Q: What does PBEsol+DMFT at 600 K with a fixed double counting give for B2 Ba3 Pd7 (R-3m, No. 166)?
A: The magnetic-ion PDOS normalized to the total DOS at the poorer DMFT gap edge (0 when the gap is absent or determined by a wide band) is 0.00 %.

Task: estimate the PBEsol+DMFT at 600 K with a fixed double counting result for Co1 Ge1 Li1 V1 (F-43m, No. 216) (double counting: fixed, bands: pbesol, kelvin: 600).
Answer: magnetic-ion PDOS normalized to the total DOS at the poorer DMFT gap edge (0 when the gap is absent or determined by a wide band) 0.00 %

Task: estimate the r2SCAN+DMFT at 600 K with a fixed double counting result for Cr1 Ga1 Ge3 Ru8 Ti3 (Pm-3m, No. 221) (double counting: fixed, bands: r2scan, kelvin: 600).
Answer: magnetic-ion PDOS normalized to the total DOS at the poorer DMFT gap edge (0 when the gap is absent or determined by a wide band) 0.00 %

Q: What does PBEsol+DMFT at 600 K with U = 3 eV and a fixed double counting give for Ba1 Ni2 Pd3 (P6/mmm, No. 191) (u: 3.0, double counting: fixed, kelvin: 600)?
A: The magnetic-ion PDOS normalized to the total DOS at the poorer DMFT gap edge (0 when the gap is absent or determined by a wide band) is 0.00 %.

Task: estimate the r2SCAN+DMFT at 600 K with a fixed double counting result for B2 Lu1 Mn1 (Pnma, No. 62) (double counting: fixed, bands: r2scan, kelvin: 600).
Answer: magnetic-ion PDOS normalized to the total DOS at the poorer DMFT gap edge (0 when the gap is absent or determined by a wide band) 0.00 %

Q: What does PBEsol+DMFT at 600 K with J = 0 eV and a fixed double counting give for Co4 Ga3 Ge1 (Im-3m, No. 229) (j: 0.0, double counting: fixed, bands: pbesol, kelvin: 600)?
A: The magnetic-ion PDOS normalized to the total DOS at the poorer DMFT gap edge (0 when the gap is absent or determined by a wide band) is 0.00 %.

Task: estimate the PBEsol+DMFT at 600 K with a fixed double counting result for LaMn2P4 (I4/mmm) (double counting: fixed, bands: pbesol, kelvin: 600).
Answer: magnetic-ion PDOS normalized to the total DOS at the poorer DMFT gap edge (0 when the gap is absent or determined by a wide band) 0.00 %

Task: estimate the r2SCAN+DMFT at 600 K with a fixed double counting result for L12 Fe3Pt (double counting: fixed, bands: r2scan, kelvin: 600).
Answer: magnetic-ion PDOS normalized to the total DOS at the poorer DMFT gap edge (0 when the gap is absent or determined by a wide band) 0.00 %

Task: estimate the PBEsol+DMFT at 600 K with a fixed double counting result for As1 Mn1 Rh1 (P-62m, No. 189).
Answer: magnetic-ion PDOS normalized to the total DOS at the poorer DMFT gap edge (0 when the gap is absent or determined by a wide band) 0.00 %

Q: What does r2SCAN+DMFT at 600 K with a fixed double counting give for rhombohedral nickel(II) sulfide?
A: The magnetic-ion PDOS normalized to the total DOS at the poorer DMFT gap edge (0 when the gap is absent or determined by a wide band) is 0.00 %.

Q: What does PBEsol+DMFT at 600 K give for Li1 Mg1 N8 Ti4 V2 (C222, No. 21) (double counting: following, bands: pbesol, kelvin: 600)?
A: The magnetic-ion PDOS normalized to the total DOS at the poorer DMFT gap edge (0 when the gap is absent or determined by a wide band) is 0.00 %.

Q: What does r2SCAN+DMFT at 600 K with a fixed double counting give for Co11 Ge5 Mn4 (R-3m, No. 166)?
A: The magnetic-ion PDOS normalized to the total DOS at the poorer DMFT gap edge (0 when the gap is absent or determined by a wide band) is 0.00 % and the DMFT lasting moment m averaged over the Mn sites is 3.38 μ_B.

Task: estimate the PBEsol+DMFT at 600 K with a fixed double counting result for Al2 C2 Mn3 V1 (P63/mmc, No. 194) (double counting: fixed, bands: pbesol, kelvin: 600).
Answer: magnetic-ion PDOS normalized to the total DOS at the poorer DMFT gap edge (0 when the gap is absent or determined by a wide band) 0.00 %

Task: estimate the PBEsol+DMFT at 600 K with a fixed double counting result for Co1 Ni2 Ti1 (Amm2, No. 38).
Answer: magnetic-ion PDOS normalized to the total DOS at the poorer DMFT gap edge (0 when the gap is absent or determined by a wide band) 0.00 % and DMFT lasting moment m averaged over the Co sites 0.37 μ_B

Task: estimate the r2SCAN+DMFT at 600 K with a fixed double counting result for Ca2 Cu1 N2 Ni1 (Pmmm, No. 47) (double counting: fixed, bands: r2scan, kelvin: 600).
Answer: magnetic-ion PDOS normalized to the total DOS at the poorer DMFT gap edge (0 when the gap is absent or determined by a wide band) 0.00 %

Q: What does r2SCAN+DMFT at 600 K with J = 0.3 eV and a fixed double counting give for Li2 Mg3 Mo6 N12 V1 (P-31m, No. 162) (j: 0.3, double counting: fixed, bands: r2scan, kelvin: 600)?
A: The magnetic-ion PDOS normalized to the total DOS at the poorer DMFT gap edge (0 when the gap is absent or determined by a wide band) is 0.00 %.

Q: What does r2SCAN+DMFT at 600 K give for LiNi2O4 (Fd-3m) (double counting: following, bands: r2scan, kelvin: 600)?
A: The magnetic-ion PDOS normalized to the total DOS at the poorer DMFT gap edge (0 when the gap is absent or determined by a wide band) is 0.00 %.

Q: What does PBEsol+DMFT at 600 K with a fixed double counting give for CoPdGe (Pnma) (double counting: fixed, bands: pbesol, kelvin: 600)?
A: The magnetic-ion PDOS normalized to the total DOS at the poorer DMFT gap edge (0 when the gap is absent or determined by a wide band) is 0.00 %.

Task: estimate the PBEsol+DMFT at 600 K with J = 0.48 eV and a fixed double counting result for C1 Mn2 Si1 (P63/mmc, No. 194) (j: 0.48, double counting: fixed, bands: pbesol, kelvin: 600).
Answer: magnetic-ion PDOS normalized to the total DOS at the poorer DMFT gap edge (0 when the gap is absent or determined by a wide band) 0.00 %

Q: What does PBEsol+DMFT at 600 K with a fixed double counting give for Al1 Fe8 Ta2 Ti1 (P3m1, No. 156) (double counting: fixed, bands: pbesol, kelvin: 600)?
A: The magnetic-ion PDOS normalized to the total DOS at the poorer DMFT gap edge (0 when the gap is absent or determined by a wide band) is 0.00 %.

Task: estimate the r2SCAN+DMFT at 600 K with a fixed double counting result for Mn1 Si2 Zr1 (Immm, No. 71).
Answer: magnetic-ion PDOS normalized to the total DOS at the poorer DMFT gap edge (0 when the gap is absent or determined by a wide band) 0.00 %

Task: estimate the r2SCAN+DMFT at 600 K with a fixed double counting result for Pd1 Sb4 V3 (Cmcm, No. 63) (double counting: fixed, bands: r2scan, kelvin: 600).
Answer: magnetic-ion PDOS normalized to the total DOS at the poorer DMFT gap edge (0 when the gap is absent or determined by a wide band) 0.00 %

Q: What does PBEsol+DMFT at 600 K with a fixed double counting give for Fe14 Ta9 W3 (R3m, No. 160) (double counting: fixed, bands: pbesol, kelvin: 600)?
A: The magnetic-ion PDOS normalized to the total DOS at the poorer DMFT gap edge (0 when the gap is absent or determined by a wide band) is 0.00 %.

Task: estimate the r2SCAN+DMFT at 600 K with a fixed double counting result for Al5 Fe2 Rh3 (P4/mmm, No. 123) (double counting: fixed, bands: r2scan, kelvin: 600).
Answer: magnetic-ion PDOS normalized to the total DOS at the poorer DMFT gap edge (0 when the gap is absent or determined by a wide band) 0.00 %